Simulation summary

| formula | symmetry | functional | remark | result |
|---|---|---|---|---|
| KPt4CdB2 | I-42m | PBEsol | - | unit cell volume 314.6 Å³; number of formula units Z 2 |
| MnPdP | P-62m, No. 189 | r²SCAN | not the ground state | conventional cell volume (Z = 3) 131.4 Å³; volume per atom 14.60 Å³ |
| LiBeAs | Pnma, No. 62 | HSE06+D3 | - | unit cell volume 154.0 Å³; number of atoms in the cell 12; volume per atom 12.83 Å³ |
| hexagonal close-packed Ta | - | SevenNet-0 (machine-learned potential) | - | conventional cell volume (2 atoms) 37.59 Å³; volume per atom 18.79 Å³ |
| BiSeI | Cmc21, No. 36 | PET-MAD-S 1.6+D3(BJ) (machine-learned potential) | - | volume of the unit cell 410.4 Å³; number of formula units Z 4 |
| CoPd2Ni2 | I4mm, No. 107 | PET-OMat-S (machine-learned potential) | - | unit cell volume (Z = 2) 127.3 Å³; volume per atom 12.73 Å³ |
| CdSe | P42/mnm, No. 136 | PET-MAD-S 1.6 (machine-learned potential) | - | volume of the conventional unit cell 242.5 Å³; number of formula units Z 4 |
| TaNb3AsP3 | Pmm2, No. 25 | r²SCAN | - | unit-cell volume 130.4 Å³; number of formula units Z 1 |
| BaC2 | C2/m, No. 12 | PET-MAD-S 1.6+D3(BJ) (machine-learned potential) | - | cell volume V 278.3 Å³; number of atoms in the cell 12 |
| Zn15CoV16O48 | P1, No. 1 | r²SCAN+U | - | unit cell volume (Z = 1) 849.6 Å³ |
| Ca2MgNi9 | R-3m | r²SCAN | - | cell volume (hexagonal axes, Z = 3) 493.2 Å³; volume per atom 13.70 Å³ |
| Sc2Co3Ir | R-3m, No. 166 | MACE-MPA-0 (machine-learned potential) | - | unit cell volume (hexagonal axes, 18 atoms) 260.2 Å³ |
| La6SnBi5 | C2/m | r²SCAN+rVV10 | - | conventional cell volume 867.1 Å³; number of atoms in the cell 24; volume per atom 36.13 Å³ |
| HfTiGeSi3 | C2, No. 5 | r²SCAN | - | unit cell volume 185.7 Å³; number of formula units Z 2; volume per atom 15.47 Å³ |
| Sr3Ca9N8 | R-3, No. 148 | r²SCAN+U | - | cell volume (hexagonal axes, 120 atoms) 2347 Å³ |
| PtPd | Imma | r²SCAN | - | unit-cell volume 241.8 Å³; number of atoms in the cell 16 |
| B3 ZnO | - | r²SCAN | - | unit cell volume (8 atoms) 94.32 Å³ |
| YMn4Ni2Ge2 | I4/mmm | r²SCAN+rVV10 | - | unit cell volume (Z = 2) 280.8 Å³ |
| Cu(CO)(HF)(BF4) | P21/m | r²SCAN+U+rVV10 | - | cell volume 242.0 Å³; number of atoms in the cell 20 |
| Ag2ZrP2 | P-3m1, No. 164 | PBEsol | - | cell volume 88.75 Å³; number of formula units Z 1; volume per atom 17.75 Å³ |
| KVMoO6 | P-1, No. 2 | r²SCAN+rVV10 | - | unit cell volume (Z = 2) 257.0 Å³; volume per atom 14.28 Å³ |
| MgCd7SSe7 | P3m1, No. 156 | mBEEF | - | cell volume V 456.0 Å³; number of atoms in the cell 16 |
| La2Pt4InSn3 | P-4m2, No. 115 | r²SCAN | - | conventional cell volume (10 atoms) 227.3 Å³; volume per atom 22.73 Å³ |
| LaAu4Ag2 | I4/mmm, No. 139 | r²SCAN | - | cell volume V 283.4 Å³; number of atoms in the cell 14 |
| SrYAl4 | F-43m, No. 216 | vdW-DF2 | - | cell volume V (Z = 4) 540.9 Å³ |
| LaYGaZn | F-43m | r²SCAN | - | unit cell volume 396.6 Å³; number of formula units Z 4; volume per atom 24.79 Å³ |
| B11 TiAg | - | MACE-MPA-0 (machine-learned potential) | - | cell volume V (4 atoms) 70.38 Å³ |
| In3Al3P3Sb2As | P1, No. 1 | PET-MAD-S 1.6 (machine-learned potential) | - | volume of the unit cell 623.0 Å³; number of atoms in the cell 24; volume per atom 25.96 Å³ |
| HfPt3S8 | P-3m1, No. 164 | LDA | doubtful: it relaxed to a cell whose proportions differ from the given one's by over 8% | cell volume 215.3 Å³; number of formula units Z 1 |
| Li4Ba3Si2N6 | C2/m, No. 12 | r²SCAN | - | unit-cell volume (Z = 2) 402.3 Å³ |
| TlAuO2 | Cmcm, No. 63 | r²SCAN | - | unit cell volume 305.8 Å³; number of atoms in the cell 16; volume per atom 19.11 Å³ |
| ScNb2Pd9 | I4/mmm | r²SCAN | - | cell volume 371.5 Å³; number of formula units Z 2; volume per atom 15.48 Å³ |